Simulation summary

At the r²SCAN level, Mg2Pd3Cu (P-3m1) shows a Cu quadrupolar coupling constant CQ (absolute value) of 1.52 MHz and a highest Cu NQR frequency of 0.762 MHz.
At the r²SCAN level, CaMnFeAs2 (I-4m2) shows an As quadrupolar coupling constant CQ (absolute value) of 41.5 MHz and a highest As NQR frequency of 21.4 MHz.
At the r²SCAN level, TaRuCu2 (I4/mmm) shows a Ru quadrupolar coupling constant CQ (absolute value) of 136 MHz, a highest Ru NQR frequency of 40.9 MHz, an EFG Vzz (Cu) of -2.35 ×10²¹ V/m², a Cu quadrupolar asymmetry parameter ηQ of 0.00, a Cu quadrupolar coupling constant CQ (absolute value) of 12.5 MHz and a highest Cu NQR frequency of 6.24 MHz.
According to r²SCAN, ScMgZrPd (P4mm) has a Mg quadrupolar coupling constant CQ (absolute value) of 0.506 MHz, a highest Mg NQR frequency of 0.152 MHz, an EFG Vzz (Zr) of 6.04 ×10²¹ V/m², a Zr quadrupolar asymmetry parameter ηQ of 0.00, a Zr quadrupolar coupling constant CQ (absolute value) of 25.7 MHz and a highest Zr NQR frequency of 7.71 MHz.
At the r²SCAN+rVV10 level, ordered ZrI1.5Br1.5 (P-62m) shows an I quadrupolar coupling constant CQ (absolute value) of 294 MHz, a highest I NQR frequency of 81.8 MHz, an EFG Vzz (Br) of -9.24 ×10²¹ V/m², a Br quadrupolar asymmetry parameter ηQ of 0.79, a Br quadrupolar coupling constant CQ (absolute value) of 69.0 MHz and a highest Br NQR frequency of 37.9 MHz.
At the r²SCAN+rVV10 level, LiH2At (Cmcm) shows a H quadrupolar coupling constant CQ (absolute value) of 0.223 MHz, a highest H NQR frequency of 0.168 MHz, an EFG Vzz (At) of -6.92 ×10²¹ V/m² and an At quadrupolar asymmetry parameter ηQ of 0.20.
According to r²SCAN, TiVGe (I4/mmm) has a V quadrupolar coupling constant CQ (absolute value) of 1.78 MHz, a highest V NQR frequency of 0.382 MHz, an EFG Vzz (Ge) of -1.80 ×10²¹ V/m², a Ge quadrupolar asymmetry parameter ηQ of 0.00, a Ge quadrupolar coupling constant CQ (absolute value) of 8.53 MHz and a highest Ge NQR frequency of 1.42 MHz.
At the r²SCAN+rVV10 level, C4H10CaN2O10 (C2/c) shows a N quadrupolar coupling constant CQ (absolute value) of 0.284 MHz and a highest N NQR frequency of 0.221 MHz.
According to r²SCAN, HfTi2AgN (P4/mmm) has a N quadrupolar coupling constant CQ (absolute value) of 0.263 MHz and a highest N NQR frequency of 0.197 MHz.
At the r²SCAN level, MgGa2SiAs4 (I-42m) shows an As quadrupolar coupling constant CQ (absolute value) of 120 MHz and a highest As NQR frequency of 61.8 MHz.
According to r²SCAN, LaCu5Ga2 (Immm) has a Ga quadrupolar coupling constant CQ (absolute value) of 22.6 MHz and a highest Ga NQR frequency of 11.3 MHz.
According to r²SCAN+rVV10, NbV2S6 (C2/m) has a V quadrupolar coupling constant CQ (absolute value) of 4.62 MHz and a highest V NQR frequency of 0.983 MHz.
According to r²SCAN, Cs3Ba(AsO4)2 (C2/m) has an As quadrupolar coupling constant CQ (absolute value) of 22.7 MHz and a highest As NQR frequency of 11.4 MHz.
At the r²SCAN+U level, Li2MnTiO4 (I-4m2) shows a Ti quadrupolar coupling constant CQ (absolute value) of 40.7 MHz and a highest Ti NQR frequency of 8.72 MHz.
According to r²SCAN+rVV10, Na2BaVSe4 (I-42m) has a Ba quadrupolar coupling constant CQ (absolute value) of 34.1 MHz, a highest Ba NQR frequency of 17.0 MHz, an EFG Vzz (V) of -4.89 ×10²¹ V/m², a V quadrupolar asymmetry parameter ηQ of 0.00, a V quadrupolar coupling constant CQ (absolute value) of 6.14 MHz and a highest V NQR frequency of 1.32 MHz.
According to r²SCAN, Na4BiIn3S8 (R-3m) has an In quadrupolar coupling constant CQ (absolute value) of 26.0 MHz and a highest In NQR frequency of 4.01 MHz.
At the r²SCAN+rVV10 level, Cs2N2Br (C2/m) shows a N quadrupolar coupling constant CQ (absolute value) of 3.95 MHz, a highest N NQR frequency of 3.40 MHz, an EFG Vzz (Br) of 0.69 ×10²¹ V/m², a Br quadrupolar asymmetry parameter ηQ of 0.89, a Br quadrupolar coupling constant CQ (absolute value) of 5.12 MHz and a highest Br NQR frequency of 2.87 MHz.
At the r²SCAN level, Ba4LuSbO8 (Cmmm) shows a Sb quadrupolar coupling constant CQ (absolute value) of 9.51 MHz and a highest Sb NQR frequency of 2.57 MHz.
At the r²SCAN level, LaMg2Ni2 (C2/m) shows a Mg quadrupolar coupling constant CQ (absolute value) of 8.58 MHz, a highest Mg NQR frequency of 2.56 MHz, an EFG Vzz (Ni) of 4.16 ×10²¹ V/m², a Ni quadrupolar asymmetry parameter ηQ of 0.15, a Ni quadrupolar coupling constant CQ (absolute value) of 16.3 MHz and a highest Ni NQR frequency of 8.17 MHz.
According to r²SCAN, SrAuZn2In (I4mm) has a Zn quadrupolar coupling constant CQ (absolute value) of 2.89 MHz, a highest Zn NQR frequency of 0.781 MHz, an EFG Vzz (In) of 2.45 ×10²¹ V/m², an In quadrupolar asymmetry parameter ηQ of 0.00, an In quadrupolar coupling constant CQ (absolute value) of 45.7 MHz and a highest In NQR frequency of 7.62 MHz.
At the r²SCAN level, Sr2Ca2Ni3C5 (C2/m) shows a Ca quadrupolar coupling constant CQ (absolute value) of 3.78 MHz and a highest Ca NQR frequency of 0.782 MHz.
According to r²SCAN, Ti5MoZn2 (I4/mmm) has a Zn quadrupolar coupling constant CQ (absolute value) of 10.7 MHz and a highest Zn NQR frequency of 3.22 MHz.
According to r²SCAN, GaNbO4 (gallium orthoniobate) (C2/m) has a Nb quadrupolar coupling constant CQ (absolute value) of 23.2 MHz and a highest Nb NQR frequency of 3.81 MHz.
According to r²SCAN, KBeAsO4 (I-4) has a Be quadrupolar coupling constant CQ (absolute value) of 0.101 MHz, a highest Be NQR frequency of 0.050 MHz, an EFG Vzz (As) of 0.154 ×10²¹ V/m², an As quadrupolar asymmetry parameter ηQ of 0.00, an As quadrupolar coupling constant CQ (absolute value) of 1.15 MHz and a highest As NQR frequency of 0.577 MHz.